Calculated properties

formula; space group; theory; result
AsP; R3m; r²SCAN+rVV10; "calculated monolayer band gap 2.14 eV; calculated smallest direct gap of the isolated layer 2.44 eV"
BaCuSi; P4/nmm; r²SCAN+rVV10; calculated monolayer band gap 0.00 eV
NiSnBr6; P-31c; HSE06; calculated monolayer band gap 3.10 eV
Sb2Te2S; R-3m; HSE06; calculated monolayer band gap 1.15 eV
Bi4O4I3Cl; Amm2; r²SCAN+rVV10; "calculated monolayer band gap 1.91 eV; calculated smallest direct gap of the isolated layer 1.94 eV; calculated energy gap of an isolated layer including spin–orbit effects 1.52 eV"
LaBiOSe2; P4/nmm; HSE06; calculated monolayer band gap 1.09 eV
TiBr3; P-1; r²SCAN+U+rVV10; "calculated monolayer band gap 1.67 eV; calculated lowest spin-allowed direct gap of the isolated layer 1.67 eV"
KBiHg2Br8; P-1; HSE06; calculated monolayer band gap 3.57 eV